With DFT (r2SCAN), we obtain for AgAsMgO4 (space group #82) an elastic stiffness C11 of 89.3 GPa, an elastic stiffness C12 of 53.3 GPa, an elastic stiffness C13 of 59.0 GPa, an elastic stiffness C33 of 71.8 GPa, an elastic stiffness C44 of 16.8 GPa and an elastic stiffness C66 of 18.8 GPa.
With DFT (r2SCAN), we obtain for Nb3V2W3 (space group Immm) an elastic stiffness C44 of 93.8 GPa, an elastic stiffness C55 of 68.8 GPa and an elastic stiffness C66 of 60.7 GPa.
With DFT (r2SCAN), we obtain for CaOSrTe (space group #129) an elastic stiffness C11 of 87.5 GPa, an elastic stiffness C12 of 80.2 GPa, an elastic stiffness C13 of 13.6 GPa, an elastic stiffness C33 of 88.1 GPa, an elastic stiffness C44 of 17.9 GPa and an elastic stiffness C66 of 71.4 GPa.
With DFT (r2SCAN), we obtain for P4ScY3 (space group #65) an elastic stiffness C11 of 174 GPa, an elastic stiffness C12 of 33.1 GPa, an elastic stiffness C13 of 68.7 GPa, an elastic stiffness C22 of 210 GPa, an elastic stiffness C23 of 33.3 GPa and an elastic stiffness C33 of 174 GPa.
Calculations on Cl2Co2O5Sr3 (space group #44) with r2SCAN+U and HSE06 yield an elastic stiffness C11 of 163 GPa, an elastic stiffness C12 of 42.4 GPa, an elastic stiffness C13 of 82.3 GPa, an elastic stiffness C22 of 69.1 GPa, an elastic stiffness C23 of 44.1 GPa and an elastic stiffness C33 of 149 GPa.
Calculations on SrMnAl3 (space group Pm-3m) with DFT (r2SCAN) yield an elastic stiffness C11 of 181 GPa, an elastic stiffness C12 of -8.4 GPa and an elastic stiffness C44 of 22.0 GPa.
Calculations on C12H20N6O2 (space group #2) with r2SCAN+rVV10 yield an elastic stiffness C45 of 1.9 GPa, an elastic stiffness C46 of 1.0 GPa and an elastic stiffness C56 of -1.2 GPa.
With r2SCAN+rVV10, we obtain for C10H6CrO5 (space group #2) an elastic stiffness C45 of -1.2 GPa, an elastic stiffness C46 of 0.9 GPa and an elastic stiffness C56 of 1.1 GPa.
With DFT (r2SCAN), we obtain for O7Rb2W2 (space group #14) an elastic stiffness C44 of 24.7 GPa, an elastic stiffness C55 of 59.0 GPa, an elastic stiffness C66 of 24.4 GPa, an elastic stiffness C15 of 4.8 GPa, an elastic stiffness C25 of -2.5 GPa and an elastic stiffness C35 of 0.1 GPa.
Calculations on La5Ru3Ga2 (space group I213) with DFT (r2SCAN) yield an elastic stiffness C11 of 119 GPa, an elastic stiffness C12 of 53.2 GPa and an elastic stiffness C44 of 18.3 GPa.
With DFT (r2SCAN), we obtain for Ga4RuSc5 (space group #123) an elastic stiffness C11 of 145 GPa, an elastic stiffness C12 of 67.6 GPa, an elastic stiffness C13 of 84.2 GPa, an elastic stiffness C33 of 100 GPa, an elastic stiffness C44 of 74.8 GPa and an elastic stiffness C66 of 77.0 GPa.
With DFT (r2SCAN), we obtain for MnTaTi4 (space group #12) an elastic stiffness C46 of -10.1 GPa.